{"compound": "Laves phase KBi2", "method": "r²SCAN+rVV10", "strongest Raman line [cm-1]": 99}